DFT results

formula, space group, method, remark, result, experimental value
Ag3SnP7, P21/m, r2SCAN meta-GGA, -, energy above the convex hull 0.0 meV/atom; cohesive energy (E_coh) 3.32 eV/atom; crystallographic density Dx 4.95 g/cm³; ΔEf with SOC -0.087 eV/atom, -
Th3P4, I-43d, r2SCAN meta-GGA, -, energy above the convex hull 0.0 meV/atom; cohesive energy (E_coh) 6.11 eV/atom; crystallographic density Dx 8.34 g/cm³; ΔEf with SOC -1.631 eV/atom, "density 8.44 g/cm³ (cubic, 298 K), formation enthalpy -273 kcal/mol (single crystal, 298 K)"
FeHfF6, Immm, r2SCAN+U, -, energy above the convex hull 17 meV/atom; crystallographic density Dx 4.30 g/cm³; ΔEf with SOC -3.490 eV/atom, -
CsRb2AlAs2, Ibam, r2SCAN+rVV10, -, energy above the convex hull 36 meV/atom; cohesive energy (E_coh) 2.68 eV/atom; crystallographic density Dx 3.79 g/cm³, -
orthorhombic LiGaS2, -, r2SCAN meta-GGA, -, energy above the convex hull 0.0 meV/atom; cohesive energy (E_coh) 3.77 eV/atom; crystallographic density Dx 2.91 g/cm³, density 2.94 g/cm³ (calculated X-ray density)
Cs8Sb2Po, Immm, r2SCAN+rVV10, -, energy above the convex hull 3 meV/atom; cohesive energy (E_coh) 2.02 eV/atom; crystallographic density Dx 4.53 g/cm³; ΔEf with SOC -0.712 eV/atom, -
Rb3Sn2(SO4)2Cl3, C2/m, r2SCAN meta-GGA, -, energy above the convex hull 42 meV/atom; cohesive energy (E_coh) 4.05 eV/atom; crystallographic density Dx 3.41 g/cm³; ΔEf with SOC -1.756 eV/atom, -
Cs3Re4O4(PO4)3, P-43m, r2SCAN meta-GGA, -, energy above the convex hull 49 meV/atom; cohesive energy (E_coh) 5.41 eV/atom; crystallographic density Dx 5.44 g/cm³; ΔEf with SOC -2.019 eV/atom, -
SrTiGeO5, P21/c, r2SCAN meta-GGA, -, energy above the convex hull 0.0 meV/atom; cohesive energy (E_coh) 5.93 eV/atom; crystallographic density Dx 4.67 g/cm³, -
KSrCrCl6, P-31c, r2SCAN+U+rVV10, -, energy above the convex hull 56 meV/atom; crystallographic density Dx 2.53 g/cm³, -
KTiPSe5, C2/m, r2SCAN+rVV10, -, energy above the convex hull 0.0 meV/atom; cohesive energy (E_coh) 3.75 eV/atom; crystallographic density Dx 3.87 g/cm³, -
Rb2XeF8, Imm2, r2SCAN meta-GGA, -, energy above the convex hull 0.0 meV/atom; cohesive energy (E_coh) 2.40 eV/atom; crystallographic density Dx 3.92 g/cm³; ΔEf with SOC -1.618 eV/atom, -
AlV3O6, C2, r2SCAN+U, -, energy above the convex hull 76 meV/atom; crystallographic density Dx 4.31 g/cm³, -
KCdVBr6, C2/c, r2SCAN+U+rVV10, -, energy above the convex hull 37 meV/atom; crystallographic density Dx 3.97 g/cm³, -
Na2Sc2RhO6, C2/m, r2SCAN meta-GGA, -, energy above the convex hull 60 meV/atom; cohesive energy (E_coh) 5.44 eV/atom; crystallographic density Dx 4.09 g/cm³, -
CsCd4As3, P4/mmm, r2SCAN+rVV10, -, energy above the convex hull 0.0 meV/atom; cohesive energy (E_coh) 2.27 eV/atom; crystallographic density Dx 6.14 g/cm³, -
Na3LuSi2O7, P63/m, r2SCAN meta-GGA, -, energy above the convex hull 9 meV/atom; cohesive energy (E_coh) 5.72 eV/atom; crystallographic density Dx 3.98 g/cm³, -
Mg2MnSc3S8, C2/m, r2SCAN meta-GGA, -, energy above the convex hull 33 meV/atom; cohesive energy (E_coh) 4.82 eV/atom; crystallographic density Dx 2.78 g/cm³, -
Ta2Ru3Si2, R3m, r2SCAN meta-GGA, -, energy above the convex hull 28 meV/atom; cohesive energy (E_coh) 6.92 eV/atom; crystallographic density Dx 11.19 g/cm³; ΔEf with SOC -0.620 eV/atom, -
RbAuI2, R-3m, r2SCAN+rVV10, -, energy above the convex hull 169 meV/atom; cohesive energy (E_coh) 2.62 eV/atom; crystallographic density Dx 3.82 g/cm³; ΔEf with SOC -0.700 eV/atom, -
RbYbCoO3, Cmcm, r2SCAN+U, -, energy above the convex hull 59 meV/atom; crystallographic density Dx 6.09 g/cm³; ΔEf with SOC -2.226 eV/atom, -
SrInPuO6, P-31c, r2SCAN meta-GGA, -, energy above the convex hull 124 meV/atom; cohesive energy (E_coh) 5.13 eV/atom; crystallographic density Dx 6.41 g/cm³; ΔEf with SOC -2.479 eV/atom, -
CmZnPO, R-3m, r2SCAN meta-GGA, -, energy above the convex hull 0.0 meV/atom; cohesive energy (E_coh) 4.83 eV/atom; crystallographic density Dx 8.62 g/cm³; net magnetic moment 0.00 μB per formula unit; ΔEf with SOC -1.950 eV/atom, -
Ag2VF7, C2/c, r2SCAN meta-GGA, -, energy above the convex hull 56 meV/atom; cohesive energy (E_coh) 3.88 eV/atom; crystallographic density Dx 4.76 g/cm³, -
KNp4O12, C2/m, r2SCAN+U, -, energy above the convex hull 26 meV/atom; crystallographic density Dx 6.60 g/cm³, -
CsPr(SeO4)2, P-3, r2SCAN meta-GGA, 4f levels left out, energy above the convex hull 49 meV/atom; crystallographic density Dx 3.81 g/cm³, -
tetragonal CsAuBr3 perovskite, I4/mmm, r2SCAN+rVV10, -, energy above the convex hull 0.0 meV/atom; cohesive energy (E_coh) 2.83 eV/atom; crystallographic density Dx 5.70 g/cm³; ΔEf with SOC -1.021 eV/atom, -
Li2AgInCl6, R3, r2SCAN meta-GGA, -, energy above the convex hull 8 meV/atom; cohesive energy (E_coh) 3.13 eV/atom; crystallographic density Dx 3.43 g/cm³, -
Ba2BiPdO6, C2/m, r2SCAN meta-GGA, -, energy above the convex hull 112 meV/atom; cohesive energy (E_coh) 4.47 eV/atom; crystallographic density Dx 7.05 g/cm³; ΔEf with SOC -1.673 eV/atom, -
BaMn(CO3)2, R-3, r2SCAN+U, -, energy above the convex hull 15 meV/atom; crystallographic density Dx 4.00 g/cm³, -
Ca3As4, Fdd2, r2SCAN+rVV10, -, energy above the convex hull 3 meV/atom; cohesive energy (E_coh) 3.82 eV/atom; crystallographic density Dx 4.08 g/cm³, -
KLi3GeS4, P-1, r2SCAN meta-GGA, -, energy above the convex hull 1 meV/atom; cohesive energy (E_coh) 3.60 eV/atom; crystallographic density Dx 2.25 g/cm³, -